Pd2PtNiSi4 (space group Amm2, #38); PET-OMat-S (machine-learned potential); conventional cell volume 221.6 Å³; number of formula units Z 2; volume per atom 13.85 Å³
Y5Co2In2 (space group P-1, #2); r2SCAN meta-GGA; conventional cell volume 450.7 Å³; number of atoms in the cell 18
α-BeSO4; r2SCAN meta-GGA; conventional cell volume (12 atoms) 139.6 Å³
ZnCu2Al2Te6 (space group P1); r2SCAN meta-GGA; conventional cell volume (11 atoms) 317.3 Å³
Pb4TeS3 (space group Pm-3m, #221); DFT (PBE); conventional cell volume 239.1 Å³; number of formula units Z 1; volume per atom 29.89 Å³
CsYbBr3 (space group Pm-3m, #221); DFT (PBEsol) (remark: doubtful: two programs disagree under PBEsol); conventional cell volume (Z = 1) 174.4 Å³; volume per atom 34.88 Å³
Zn2InBi2 (space group I4/mmm); DFT (PBEsol); conventional cell volume (Z = 2) 251.7 Å³
NaSc3HgSb4 (space group P-43m, #215); PET-OMat-S (machine-learned potential); conventional cell volume (Z = 1) 306.4 Å³
MgCdHgSe3 (space group P3m1, #156); DFT (PBEsol); conventional cell volume 166.1 Å³; number of atoms in the cell 6
Cu3PS4 (space group P-43m, #215); HSE06 hybrid DFT; conventional cell volume 140.8 Å³; number of formula units Z 1
Si2O3Cl2 (space group R-3, #148); r²SCAN+rVV10; conventional cell volume (hexagonal axes) 2616 Å³; number of formula units Z 18; volume per atom 20.76 Å³
Co5Ni3 (space group Cmmm, #65); DFT (PBEsol); conventional cell volume 165.7 Å³; number of atoms in the cell 16; volume per atom 10.36 Å³
SrSnP (space group P4/nmm, #129); DFT (PBEsol); conventional cell volume (6 atoms) 166.3 Å³; volume per atom 27.71 Å³
Zn5S2SeTe2 (space group Imm2, #44); Stillinger-Weber (force field); conventional cell volume 477.7 Å³; number of atoms in the cell 20
V2O5 (space group Pnma, #62); r²SCAN+D4; conventional cell volume (28 atoms) 350.8 Å³; volume per atom 12.53 Å³
TaNb7N8 (space group P2/m, #10); DFT (PBEsol); conventional cell volume 168.1 Å³; number of formula units Z 1
Sc2SeP (space group R3m, #160); HSE06 hybrid DFT; conventional cell volume (hexagonal axes, Z = 3) 235.3 Å³
Zr13Zn2 (space group P-1, #2); r2SCAN meta-GGA; conventional cell volume 330.9 Å³; number of atoms in the cell 15; volume per atom 22.06 Å³
HfZr3Ni4Sn4 (space group P-43m, #215); DFT-LDA; conventional cell volume 217.1 Å³; number of formula units Z 1
Sr2PtZn (space group Amm2); HSE06 hybrid DFT; conventional cell volume (Z = 2) 234.6 Å³
Cs2AgBiBr6 double perovskite; DFT (PBEsol); conventional cell volume 1400 Å³; number of formula units Z 4
TiB2 (space group I4_1/amd, #141); r2SCAN meta-GGA; conventional cell volume 101.4 Å³; number of atoms in the cell 12; volume per atom 8.454 Å³
GeSb2Te4 (space group I-4m2, #119); DFT (PBEsol); conventional cell volume (Z = 2) 429.7 Å³
RhAuSn2 (space group P-3m1); r2SCAN meta-GGA; conventional cell volume (4 atoms) 82.59 Å³